{"compound": "tetragonal thulium copper germanide TmCu2Ge2", "space_group": "I4/mmm", "method": "DFT (r2SCAN)", "unit cell volume [Å³]": 162.8, "number of atoms in the cell": 10}